Calculated properties

Q: What does r2SCAN+rVV10 give for Fr2LaAgBr6 (Fm-3m)?
A: The ΔE_hull is 11 meV/atom, the density ρ is 5.21 g/cm3 and the ΔE_f with SOC is -1.816 eV/atom.

Q: What does r2SCAN+rVV10 give for Cs2Ba3Cu2Sb2S10 (C2/m)?
A: The ΔE_hull is 0.0 meV/atom, the cohesion energy is 4.05 eV/atom, the density ρ is 4.55 g/cm3 and the ΔE_f with SOC is -1.266 eV/atom.

Task: estimate the r2SCAN+rVV10 result for FeCH3PO3·H2O (P21).
Answer: ΔE_hull 44 meV/atom, cohesion energy 4.44 eV/atom and density ρ 2.41 g/cm3

Q: What does r2SCAN+U give for the lutetium vanadium oxide Lu2V2O7 (P1)?
A: The ΔE_hull is 58 meV/atom and the density ρ is 6.11 g/cm3.

Q: What does r2SCAN+rVV10 give for Cs2BeBr4 (P21/m)?
A: The ΔE_hull is 16 meV/atom, the cohesion energy is 3.36 eV/atom and the density ρ is 3.98 g/cm3.

Q: What does r2SCAN+U+rVV10 give for the potassium cadmium vanadium chloride KCdVCl6 (Cc)?
A: The ΔE_hull is 21 meV/atom and the density ρ is 2.82 g/cm3.

Task: estimate the r2SCAN+U result for the nickel cobalt fluoride Ni3CoF8 (C222).
Answer: ΔE_hull 100 meV/atom and density ρ 4.30 g/cm3

Q: What does r2SCAN+rVV10 give for C22H22I8N4S4 (P-1)?
A: The ΔE_hull is 211 meV/atom, the cohesion energy is 4.43 eV/atom, the density ρ is 2.70 g/cm3 and the ΔE_f with SOC is -0.023 eV/atom.